formula & space group & case & method & result \\
\hline
I-42d AgInTe2(001) on F-43m AgI(100), fit 2 & - & - & r2SCAN+rVV10 & work of separation W_sep 0.94 J/m²; shortest interatomic distance across the interface 2.71 Å; interface dipole -0.39 eV \\
Cd₃TeS₂ & #43 & Hᵢ center, in the growth that favours it most & r2SCAN+rVV10 with HSE06 band edges & ΔHf (EF = E_VBM + Eg/2) 1.37 eV \\
CuAs₂O₆ & #136 & - & DFT (r2SCAN) & enthalpy of formation -1.1 eV/atom \\
LaCo3Cu2 & P6/mmm & - & DFT (r2SCAN) & d ln M/d ln V 0.73; incompressibility K 114 GPa \\
Ba3AlO4F & Pnma & - & DFT (r2SCAN) & E_above_hull 0.0 meV per atom; atomisation energy per atom 5.73 eV/atom; mass per unit volume 5.62 g/cm^3 \\
B2 TiTc (100)/defect chalcopyrite zinc indium telluride (100) stack & - & - & r2SCAN+rVV10 & shortest interatomic distance across the interface 2.58 Å; interface dipole -1.47 eV \\
Sr4Se3S & R-3m & - & r2SCAN+rVV10 & Pugh's ratio B/G 1.51; longitudinal wave speed cL 4.58 km/s; shear wave velocity 2.72 km/s; average sound velocity 3.01 km/s; Debye temperature (ΘD) 290 K; minimum lattice thermal conductivity κ_min 0.58 W m-1 K-1 \\
NbAuAl & P-6m2 & (11-20) surface, 6.6 Å film & DFT-PBEsol & density of states within about 0.2 eV of the Fermi energy 0.862 states/eV per atom \\
Mg₃In₂Ga₂ & #2 & - & DFT (r2SCAN) & real part ε1 of the complex permittivity for 633 nm light -33; imaginary part of the dielectric constant at a wavelength of 633 nm 30 \\
GdY3O6 & C2 & - & DFT (r2SCAN) & rms displacement u_rms of Gd along [100] at T = 298 K 0.062 Å; root-mean-square displacement of gadolinium atoms along b at 298 K 0.062 Å; root-mean-square displacement of gadolinium along the c axis at 298 K 0.062 Å; rms displacement u_rms of Y along [100] at T = 298 K 0.063 Å; root-mean-square displacement of yttrium atoms along b at 298 K 0.063 Å; root-mean-square displacement of yttrium along the c axis at 298 K 0.063 Å \\
Cd₂Zn₄Se₃S₃ & #1 & - & DFT (r2SCAN) & harmonic mean of the directional hole effective masses 0.353 m_0 \\
Cd2Pb3S3Se2 & Imm2 & - & DFT-PBEsol & mean atomic volume 32 A^3/atom \\
LiSr3IrO6 & C2/c & - & DFT (r2SCAN) & mean Li on-site force constant 34 N/m; mean Sr on-site force constant 125 N/m; mean Ir on-site force constant 686 N/m; mean O on-site force constant 166 N/m \\
Sr2WMoO6 & P21/c & - & r2SCAN+U & rigidity modulus 73.7 GPa; tensile modulus 193 GPa; transverse contraction ratio 0.31; mass per unit volume 7.05 g/cm^3; incompressibility K 171 GPa; universal anisotropy factor AU 0.51 \\
KCaPuF₆ & #163 & - & r2SCAN+U & E_above_hull 139 meV per atom; mass per unit volume 4.28 g/cm^3 \\
Pr₂Ni & #62 & no spin & DFT (r2SCAN) & enthalpy of formation -0.2 eV/atom \\
IrPtSn₄ & #123 & - & DFT-PBEsol & electron-phonon resistivity at 300 K 10 μΩ-cm \\
C₁₇H₁₅ClO₂S & #2 & - & r2SCAN+rVV10 & CBM effective mass 3.10 m_0 \\
Sm₅O₄(SeO₃)₂Cl₃ & #12 & - & DFT (r2SCAN) & enthalpy of formation -2.8 eV/atom \\
V₈Fe & #139 & - & DFT (r2SCAN) & dip position in the reflection spectrum 420 nm; reflectance at the dip 53 % \\
AgTe₃(101̄7) & #166 & - & DFT (r2SCAN) & electron work function 4.7 eV \\
BaAgInTe3 & P21/m & - & r2SCAN+rVV10 & rigidity modulus 17.9 GPa; tensile modulus 45.9 GPa; transverse contraction ratio 0.28; mass per unit volume 6.36 g/cm^3; incompressibility K 33.7 GPa; universal anisotropy factor AU 0.54 \\
FrLuMnSe₃ & #63 & - & r2SCAN + SOC & MAE/V 0.15 MJ/m³; magnetocrystalline anisotropy energy 0.16 meV per magnetic atom \\
TiPtS₃Se & #8 & - & r2SCAN+D3(BJ) & cell parameter a 12.62 Å; b-axis length 3.496 Å; c-axis lattice parameter 5.859 Å; mass per unit volume 5.887 g/cm^3; mean NN distance 2.375 Å; average distance from Se to its 3 nearest neighbors 2.538 Å \\